- Sn4Pt2Pd in C2/m, no. 12: r2SCAN R(450 nm) 54 %, R(550 nm) 61 %, R(633 nm) 62 %, R(650 nm) 62 %
- Zn5Ba2Si3 in P4mm, no. 99: r2SCAN R(450 nm) 55 %, R(550 nm) 52 %, R(633 nm) 50 %, R(650 nm) 50 %
- AlGa2Ag6 in P-1, no. 2: r2SCAN R(450 nm) 73 %, R(550 nm) 74 %, R(633 nm) 75 %, R(650 nm) 75 %
- FeMnZr2 in P4/mmm, no. 123: r2SCAN R(450 nm) 47 %, R(550 nm) 46 %, R(633 nm) 47 %, R(650 nm) 48 %
- InPt4Sc3 in Pmma, no. 51: r2SCAN R(450 nm) 27 %, R(550 nm) 44 %, R(633 nm) 66 %, R(650 nm) 69 %
- Rh2YP in Cmcm, no. 63: r2SCAN R(450 nm) 51 %, R(550 nm) 52 %, R(633 nm) 56 %, R(650 nm) 56 %
- ZnNi2Ti in P4/mmm, no. 123: r2SCAN R(450 nm) 47 %, R(550 nm) 48 %, R(633 nm) 48 %, R(650 nm) 49 %
- Pb3Cd3Y2 in Pmmm, no. 47: r2SCAN R(450 nm) 63 %, R(550 nm) 67 %, R(633 nm) 69 %, R(650 nm) 70 %
- PdSi (palladium monosilicide) in P4/nmm, no. 129: r2SCAN R(450 nm) 56 %, R(550 nm) 46 %, R(633 nm) 46 %, R(650 nm) 47 %
- CuPd4As2 in P4/mmm, no. 123: r2SCAN R(450 nm) 47 %, R(550 nm) 49 %, R(633 nm) 55 %, R(650 nm) 56 %
- MnCr2IrO8 in Cmmm: r2SCAN+U R(450 nm) 26 %, R(550 nm) 25 %, R(633 nm) 29 %, R(650 nm) 29 %
- Sn3AuPd4Ba2 in P-4m2, no. 115: r2SCAN R(450 nm) 41 %, R(550 nm) 50 %, R(633 nm) 58 %, R(650 nm) 60 %